revPBE gives alpha-Cd3As2 (space group I41/acd, tetragonal) a volume of the unit cell of 4437 Å³, a number of formula units Z of 32 and a volume per atom of 27.73 Å³.

r2SCAN+rVV10 predicts that KTaN2 (space group I-42d, tetragonal) has a volume of the unit cell (16 atoms) of 288.8 Å³.

AM05 gives fluorite-type CoSi2 (space group Fm-3m) a volume of the unit cell of 149.3 Å³ and a number of formula units Z of 4.

DFT (PBEsol) predicts that Cu4Sc4Se7S (space group Imm2) has a volume of the unit cell (32 atoms) of 741.2 Å³.

HSEsol predicts that W2IrRu (space group P4/mmm) has a volume of the unit cell (4 atoms) of 57.57 Å³.

r2SCAN meta-GGA gives La12Ir5Pt2 (space group C2/m, monoclinic) a volume of the unit cell (Z = 2) of 1185 Å³ and a volume per atom of 31.19 Å³.

PW91 gives In2PAs (space group Cm) a volume of the unit cell of 447.6 Å³, a number of formula units Z of 4 and a volume per atom of 27.97 Å³.

r2SCAN+D3(BJ) gives ordered InTe0.5Se0.5 (space group P3m1, trigonal) a volume of the unit cell of 261.1 Å³ and a number of atoms in the cell of 8.

DFT (PBEsol) gives Mg3Si2GeP6 (space group P31m, trigonal) a volume of the unit cell (12 atoms) of 258.6 Å³.

r2SCAN meta-GGA predicts that 2H-MoSe2 has a volume of the unit cell (6 atoms) of 130.3 Å³.

r2SCAN meta-GGA predicts that Ba4Ta2O9 (space group C2/c, monoclinic) has a volume of the unit cell of 998.4 Å³ and a number of atoms in the cell of 60.

r2SCAN meta-GGA gives Be2ThF8 (space group I-4m2, tetragonal) a volume of the unit cell of 296.3 Å³ and a number of atoms in the cell of 22.

DFT (PBEsol) predicts that Cs2NaRhI4Br2 (space group C2/m, monoclinic) has a volume of the unit cell (Z = 2) of 763.9 Å³.

r2SCAN meta-GGA gives Y2Pt3Ga5 (space group Cmc21, orthorhombic) a volume of the unit cell (Z = 4) of 718.0 Å³.

rVV10 predicts that MgCu2SnSe3Te (space group Cm) has a volume of the unit cell (Z = 2) of 426.3 Å³.

DFT (PBEsol) gives Sr4Ag6AlGa (space group Fmm2) a volume of the unit cell of 1213 Å³ and a number of formula units Z of 4.

r2SCAN meta-GGA predicts that ScWMo4 (space group C2/m) has a volume of the unit cell (Z = 2) of 195.2 Å³ and a volume per atom of 16.27 Å³.

r2SCANh predicts that ordered Mg0.5Zn0.5BeSe2 (space group I-42m, tetragonal) has a volume of the unit cell of 330.9 Å³ and a number of atoms in the cell of 16.

r2SCAN meta-GGA gives Pt9AuGa2 (space group P4/mmm, tetragonal) a volume of the unit cell (12 atoms) of 182.8 Å³.

r2SCAN+rVV10 predicts that Au2Cu2SnBi (space group I4mm, tetragonal) has a volume of the unit cell (12 atoms) of 226.2 Å³ and a volume per atom of 18.85 Å³.

r2SCAN meta-GGA gives BaHg2As2 (space group P-3m1, trigonal) a volume of the unit cell (5 atoms) of 140.1 Å³.

r2SCAN meta-GGA gives Mn5B3 (space group I4/mcm) a volume of the unit cell (Z = 4) of 291.5 Å³ and a volume per atom of 9.110 Å³.

r2SCAN+rVV10 gives Lu8O8H3F5 (space group R3m, rhombohedral) a volume of the unit cell (hexagonal axes, Z = 3) of 868.1 Å³ and a volume per atom of 12.06 Å³.

r2SCAN meta-GGA gives Rh14IrZn (space group Amm2, orthorhombic) a volume of the unit cell (32 atoms) of 439.7 Å³.